Simulation summary

[r²SCAN+rVV10] Si0.47C0.53:H glass (34 at.% H, ρ = 1.958 g/cm³) (remark: a learned potential made the glass; this method failed its lab check; its conductivities tend to be low): Allen-Feldman thermal conductivity at 100 K = 0.323 W/(m·K), Allen-Feldman thermal conductivity at 150 K = 0.479 W/(m·K), Allen-Feldman thermal conductivity at 200 K = 0.593 W/(m·K), Allen-Feldman thermal conductivity at 250 K = 0.676 W/(m·K), Allen-Feldman thermal conductivity at 400 K = 0.816 W/(m·K), Allen-Feldman thermal conductivity at 500 K = 0.863 W/(m·K)
[r²SCAN+rVV10] amorphous Sn80In14Si6 oxide (remark: a learned potential made the glass; this method failed its lab check; its conductivities tend to be low): Allen-Feldman thermal conductivity at 600 K = 0.870 W/(m·K)
[r²SCAN+rVV10] HfYSiOx glass (Hf:Y:Si = 50:26:24) (remark: a learned potential made the glass; this method failed its lab check; its conductivities tend to be low): Allen-Feldman thermal conductivity at 600 K = 0.875 W/(m·K)
[r²SCAN+rVV10] Si0.214B0.243N0.543:H glass (30 at.% H, ρ = 1.950 g/cm³) (remark: a learned potential made the glass; this method failed its lab check; its conductivities tend to be low): Allen-Feldman thermal conductivity at 600 K = 0.985 W/(m·K)
[r²SCAN+rVV10] Si-La-O-N glass (cation ratio Si:La = 76:24, N/(N+O) = 0.48) (remark: a learned potential made the glass; this method failed its lab check; its conductivities tend to be low): Allen-Feldman thermal conductivity at 100 K = 0.343 W/(m·K), Allen-Feldman thermal conductivity at 150 K = 0.499 W/(m·K), Allen-Feldman thermal conductivity at 200 K = 0.617 W/(m·K), Allen-Feldman thermal conductivity at 250 K = 0.704 W/(m·K), Allen-Feldman thermal conductivity at 400 K = 0.860 W/(m·K), Allen-Feldman thermal conductivity at 500 K = 0.915 W/(m·K)
[r²SCAN+rVV10] La-Y-Al-O-N glass (cation ratio La:Y:Al = 54:24:22, N/(N+O) = 0.39) (remark: a learned potential made the glass; this method failed its lab check; its conductivities tend to be low): Allen-Feldman thermal conductivity at 100 K = 0.396 W/(m·K), Allen-Feldman thermal conductivity at 150 K = 0.530 W/(m·K), Allen-Feldman thermal conductivity at 200 K = 0.620 W/(m·K), Allen-Feldman thermal conductivity at 250 K = 0.681 W/(m·K), Allen-Feldman thermal conductivity at 400 K = 0.770 W/(m·K), Allen-Feldman thermal conductivity at 500 K = 0.796 W/(m·K)
[r²SCAN+rVV10] Sn-In-O glass (cation ratio Sn:In = 73:27) (remark: a learned potential made the glass; this method failed its lab check; its conductivities tend to be low): Allen-Feldman thermal conductivity at 600 K = 0.951 W/(m·K)
[r²SCAN+rVV10] Si-Ca-O-N glass (cation ratio Si:Ca = 51:49, N/(N+O) = 0.26) (remark: a learned potential made the glass; this method failed its lab check; its conductivities tend to be low): Allen-Feldman thermal conductivity at 600 K = 0.991 W/(m·K)
[r²SCAN+rVV10] ZnHfOx glass (Zn:Hf = 75:25) (remark: a learned potential made the glass; this method failed its lab check; its conductivities tend to be low): Allen-Feldman thermal conductivity at 600 K = 0.883 W/(m·K)
[r²SCAN+rVV10] amorphous Ta63Al24La13 oxide (remark: a learned potential made the glass; this method failed its lab check; its conductivities tend to be low): Allen-Feldman thermal conductivity at 100 K = 0.356 W/(m·K), Allen-Feldman thermal conductivity at 150 K = 0.482 W/(m·K), Allen-Feldman thermal conductivity at 200 K = 0.574 W/(m·K), Allen-Feldman thermal conductivity at 250 K = 0.641 W/(m·K), Allen-Feldman thermal conductivity at 400 K = 0.756 W/(m·K), Allen-Feldman thermal conductivity at 500 K = 0.795 W/(m·K)
[r²SCAN+rVV10] Ge–As–Se glass (17 at.% Ge, 8 at.% As and 75 at.% Se) (remark: a learned potential made the glass; this method failed its lab check; its conductivities tend to be low): Allen-Feldman thermal conductivity at 600 K = 0.134 W/(m·K)
[r²SCAN+rVV10] InSnWOx glass (In:Sn:W = 68:26:6) (remark: a learned potential made the glass; this method failed its lab check; its conductivities tend to be low): Allen-Feldman thermal conductivity at 100 K = 0.426 W/(m·K), Allen-Feldman thermal conductivity at 150 K = 0.560 W/(m·K), Allen-Feldman thermal conductivity at 200 K = 0.653 W/(m·K), Allen-Feldman thermal conductivity at 250 K = 0.718 W/(m·K), Allen-Feldman thermal conductivity at 400 K = 0.817 W/(m·K), Allen-Feldman thermal conductivity at 500 K = 0.846 W/(m·K)
[r²SCAN+rVV10] Si-Y-O-N glass (cation ratio Si:Y = 91:9, N/(N+O) = 0.17) (remark: a learned potential made the glass; this method failed its lab check; its conductivities tend to be low): Allen-Feldman thermal conductivity at 600 K = 1.11 W/(m·K)
[r²SCAN+rVV10] hafnium zirconium titanium oxide glass (Zr/(Hf+Zr+Ti) = 0.34, Ti/(Hf+Zr+Ti) = 0.13) (remark: a learned potential made the glass; this method failed its lab check; its conductivities tend to be low): Allen-Feldman thermal conductivity at 100 K = 0.421 W/(m·K), Allen-Feldman thermal conductivity at 150 K = 0.598 W/(m·K), Allen-Feldman thermal conductivity at 200 K = 0.731 W/(m·K), Allen-Feldman thermal conductivity at 250 K = 0.828 W/(m·K), Allen-Feldman thermal conductivity at 400 K = 0.985 W/(m·K), Allen-Feldman thermal conductivity at 500 K = 1.03 W/(m·K)
[r²SCAN+rVV10] Sb–Se–S glass (19 at.% Sb, 38 at.% Se and 43 at.% S) (remark: a learned potential made the glass; this method failed its lab check; its conductivities tend to be low): Allen-Feldman thermal conductivity at 600 K = 0.143 W/(m·K)
[r²SCAN+rVV10] yttrium aluminum lanthanum oxide glass (Y0.79Al0.16La0.05O1.5) (remark: a learned potential made the glass; this method failed its lab check; its conductivities tend to be low): Allen-Feldman thermal conductivity at 600 K = 1.00 W/(m·K)
[r²SCAN+rVV10] SiZnYNaOx glass (Si:Zn:Y:Na = 59:23:11:7) (remark: a learned potential made the glass; this method failed its lab check; its conductivities tend to be low): Allen-Feldman thermal conductivity at 100 K = 0.379 W/(m·K), Allen-Feldman thermal conductivity at 150 K = 0.497 W/(m·K), Allen-Feldman thermal conductivity at 200 K = 0.575 W/(m·K), Allen-Feldman thermal conductivity at 250 K = 0.631 W/(m·K), Allen-Feldman thermal conductivity at 400 K = 0.731 W/(m·K), Allen-Feldman thermal conductivity at 500 K = 0.768 W/(m·K)
[r²SCAN+rVV10] amorphous Si64C20H8N8 at 2.580 g/cm³ (remark: a learned potential made the glass; this method failed its lab check; its conductivities tend to be low): Allen-Feldman thermal conductivity at 100 K = 0.406 W/(m·K), Allen-Feldman thermal conductivity at 150 K = 0.588 W/(m·K), Allen-Feldman thermal conductivity at 200 K = 0.705 W/(m·K), Allen-Feldman thermal conductivity at 250 K = 0.781 W/(m·K), Allen-Feldman thermal conductivity at 400 K = 0.892 W/(m·K), Allen-Feldman thermal conductivity at 500 K = 0.925 W/(m·K)
[r²SCAN+rVV10] Ge–Sb–Se glass (42 at.% Ge, 23 at.% Sb and 35 at.% Se) (remark: a learned potential made the glass; this method failed its lab check; its conductivities tend to be low): Allen-Feldman thermal conductivity at 600 K = 0.187 W/(m·K)
[r²SCAN+rVV10] SiBC glass (atomic ratio Si:B:C = 15:16:69, ρ = 2.917 g/cm³) (remark: a learned potential made the glass; this method failed its lab check; its conductivities tend to be low): Allen-Feldman thermal conductivity at 600 K = 2.04 W/(m·K)
[r²SCAN+rVV10] silicon zirconium aluminum oxide glass (Zr/(Si+Zr+Al) = 0.15, Al/(Si+Zr+Al) = 0.09) (remark: a learned potential made the glass; the cells have voids; this method failed its lab check; its conductivities tend to be low): Allen-Feldman thermal conductivity at 600 K = 0.943 W/(m·K)
[r²SCAN+rVV10] TaHfAlZrOx glass (Ta:Hf:Al:Zr = 40:28:16:16) (remark: a learned potential made the glass; this method failed its lab check; its conductivities tend to be low): Allen-Feldman thermal conductivity at 600 K = 0.936 W/(m·K)
[r²SCAN+rVV10] As–Sb–Te–Se glass (28 at.% As, 8 at.% Sb, 40 at.% Te and 24 at.% Se) (remark: a learned potential made the glass; this method failed its lab check; its conductivities tend to be low): Allen-Feldman thermal conductivity at 100 K = 0.128 W/(m·K), Allen-Feldman thermal conductivity at 150 K = 0.133 W/(m·K), Allen-Feldman thermal conductivity at 200 K = 0.135 W/(m·K), Allen-Feldman thermal conductivity at 250 K = 0.136 W/(m·K), Allen-Feldman thermal conductivity at 400 K = 0.137 W/(m·K), Allen-Feldman thermal conductivity at 500 K = 0.137 W/(m·K)
[r²SCAN+rVV10] amorphous La61Si22Al11Zr6 oxide (remark: a learned potential made the glass; this method failed its lab check; its conductivities tend to be low): Allen-Feldman thermal conductivity at 600 K = 0.770 W/(m·K)